Simulation summary

compound & symmetry & method & result \\
\hline
Sr4BiSbO & I4mm & r²SCAN+rVV10 & single-axis rms displacement u$_{rms}$ (Sr, 0 K) 0.045 Å; single-axis rms displacement u$_{rms}$ (Bi, 0 K) 0.036 Å; single-axis rms displacement u$_{rms}$ (Sb, 0 K) 0.040 Å; single-axis rms displacement u$_{rms}$ (O, 0 K) 0.066 Å \\
gadolinium oxybromide & P4/nmm & r²SCAN+rVV10 & single-axis rms displacement u$_{rms}$ (Gd, 0 K) 0.032 Å; single-axis rms displacement u$_{rms}$ (O, 0 K) 0.053 Å; single-axis rms displacement u$_{rms}$ (Br, 0 K) 0.047 Å \\
TiW & Cmmm & DFT (r2SCAN) & single-axis rms displacement u$_{rms}$ (Ti, 0 K) 0.043 Å; single-axis rms displacement u$_{rms}$ (W, 0 K) 0.028 Å \\
ordered Sr$_{0.5}$Ca$_{0.5}$CrO$_4$ & I$\bar{4}$m2 & DFT (r2SCAN) & single-axis rms displacement u$_{rms}$ (Sr, 0 K) 0.040 Å; single-axis rms displacement u$_{rms}$ (Ca, 0 K) 0.052 Å; single-axis rms displacement u$_{rms}$ (Cr, 0 K) 0.041 Å; single-axis rms displacement u$_{rms}$ (O, 0 K) 0.067 Å \\
Fe$_2$MgCu$_3$O$_8$ & R$\bar{3}$m & r²SCAN+U & single-axis rms displacement u$_{rms}$ (Cu, 0 K) 0.037 Å; single-axis rms displacement u$_{rms}$ (Mg, 0 K) 0.048 Å; single-axis rms displacement u$_{rms}$ (Fe, 0 K) 0.039 Å; single-axis rms displacement u$_{rms}$ (O, 0 K) 0.056 Å \\
UMoO5 & Pcca & r²SCAN+U & single-axis rms displacement u$_{rms}$ (U, 0 K) 0.025 Å; single-axis rms displacement u$_{rms}$ (Mo, 0 K) 0.032 Å; single-axis rms displacement u$_{rms}$ (O, 0 K) 0.061 Å \\
NiBaGe & Pnma & DFT (r2SCAN) & single-axis rms displacement u$_{rms}$ (Ba, 0 K) 0.043 Å; single-axis rms displacement u$_{rms}$ (Ni, 0 K) 0.046 Å; single-axis rms displacement u$_{rms}$ (Ge, 0 K) 0.046 Å \\
orthorhombic cobalt ditelluride & Pnnm & DFT (r2SCAN) & single-axis rms displacement u$_{rms}$ (Co, 0 K) 0.042 Å; single-axis rms displacement u$_{rms}$ (Te, 0 K) 0.035 Å \\